{"compound": "AgPd3La4", "space_group": "No. 25", "method": "r2SCAN meta-GGA", "convex hull distance ΔE_hull [meV atom⁻¹]": 12, "cohesive energy of the solid [eV atom⁻¹]": 4.55, "electronic density of states at the Fermi level N(E_F) [per eV per atom]": 0.83, "band value of the electronic specific heat coefficient [mJ/(mol K²)]": 15.60, "D_calc [g/cm3]": 7.72}
{"compound": "CsMnZrSe3", "space_group": "Cmcm", "method": "r2SCAN+rVV10", "convex hull distance ΔE_hull [meV atom⁻¹]": 20, "cohesive energy of the solid [eV atom⁻¹]": 4.47, "electronic density of states at the Fermi level N(E_F) [per eV per atom]": 0.29, "band value of the electronic specific heat coefficient [mJ/(mol K²)]": 4.02, "D_calc [g/cm3]": 5.21}
{"compound": "Cu2Pd8Fe", "space_group": "No. 12", "method": "r2SCAN meta-GGA", "convex hull distance ΔE_hull [meV atom⁻¹]": 20, "cohesive energy of the solid [eV atom⁻¹]": 4.22, "electronic density of states at the Fermi level N(E_F) [per eV per atom]": 0.66, "band value of the electronic specific heat coefficient [mJ/(mol K²)]": 17.3, "D_calc [g/cm3]": 11.01}
{"compound": "Pt2ZrY2", "space_group": "No. 127", "method": "r2SCAN meta-GGA", "convex hull distance ΔE_hull [meV atom⁻¹]": 99, "cohesive energy of the solid [eV atom⁻¹]": 6.08, "electronic density of states at the Fermi level N(E_F) [per eV per atom]": 0.94, "band value of the electronic specific heat coefficient [mJ/(mol K²)]": 11.05, "D_calc [g/cm3]": 9.66, "ΔH_f (incl. SOC) [eV atom⁻¹]": -1.013}
{"compound": "AgIrLa2", "space_group": "No. 62", "method": "r2SCAN meta-GGA", "convex hull distance ΔE_hull [meV atom⁻¹]": 48, "cohesive energy of the solid [eV atom⁻¹]": 5.03, "electronic density of states at the Fermi level N(E_F) [per eV per atom]": 0.76, "band value of the electronic specific heat coefficient [mJ/(mol K²)]": 7.16, "D_calc [g/cm3]": 8.85, "ΔH_f (incl. SOC) [eV atom⁻¹]": -0.546}
{"compound": "Ga12IrLa2", "space_group": "No. 125", "method": "r2SCAN meta-GGA", "convex hull distance ΔE_hull [meV atom⁻¹]": 4, "cohesive energy of the solid [eV atom⁻¹]": 3.78, "electronic density of states at the Fermi level N(E_F) [per eV per atom]": 0.20, "band value of the electronic specific heat coefficient [mJ/(mol K²)]": 7.2, "D_calc [g/cm3]": 7.39, "ΔH_f (incl. SOC) [eV atom⁻¹]": -0.511}
{"compound": "Ca3CeTi4O12", "space_group": "Pm", "method": "r2SCAN+U", "convex hull distance ΔE_hull [meV atom⁻¹]": 0.0, "electronic density of states at the Fermi level N(E_F) [per eV per atom]": 0.15, "band value of the electronic specific heat coefficient [mJ/(mol K²)]": 7.2, "D_calc [g/cm3]": 4.67}
{"compound": "SnVSe2", "space_group": "P-6m2", "method": "r2SCAN meta-GGA", "convex hull distance ΔE_hull [meV atom⁻¹]": 134, "cohesive energy of the solid [eV atom⁻¹]": 3.88, "electronic density of states at the Fermi level N(E_F) [per eV per atom]": 0.35, "band value of the electronic specific heat coefficient [mJ/(mol K²)]": 3.28, "D_calc [g/cm3]": 6.03, "ΔH_f (incl. SOC) [eV atom⁻¹]": -0.625}
{"compound": "La4CN", "space_group": "No. 10", "method": "r2SCAN+rVV10", "convex hull distance ΔE_hull [meV atom⁻¹]": 3, "cohesive energy of the solid [eV atom⁻¹]": 5.55, "electronic density of states at the Fermi level N(E_F) [per eV per atom]": 0.63, "band value of the electronic specific heat coefficient [mJ/(mol K²)]": 8.94, "D_calc [g/cm3]": 6.08}
{"compound": "Sn3Mg", "space_group": "No. 221", "method": "r2SCAN meta-GGA", "convex hull distance ΔE_hull [meV atom⁻¹]": 186, "cohesive energy of the solid [eV atom⁻¹]": 2.78, "electronic density of states at the Fermi level N(E_F) [per eV per atom]": 0.34, "band value of the electronic specific heat coefficient [mJ/(mol K²)]": 3.20, "D_calc [g/cm3]": 6.19, "ΔH_f (incl. SOC) [eV atom⁻¹]": 0.093}
{"compound": "Mn5As4", "space_group": "No. 36", "method": "r2SCAN meta-GGA", "convex hull distance ΔE_hull [meV atom⁻¹]": 22, "cohesive energy of the solid [eV atom⁻¹]": 3.48, "electronic density of states at the Fermi level N(E_F) [per eV per atom]": 0.35, "band value of the electronic specific heat coefficient [mJ/(mol K²)]": 7.38, "D_calc [g/cm3]": 6.13}
{"compound": "Ti3WNi2", "space_group": "P4/mmm", "method": "r2SCAN meta-GGA", "convex hull distance ΔE_hull [meV atom⁻¹]": 67, "cohesive energy of the solid [eV atom⁻¹]": 5.44, "electronic density of states at the Fermi level N(E_F) [per eV per atom]": 1.06, "band value of the electronic specific heat coefficient [mJ/(mol K²)]": 14.94, "D_calc [g/cm3]": 8.63, "ΔH_f (incl. SOC) [eV atom⁻¹]": -0.217}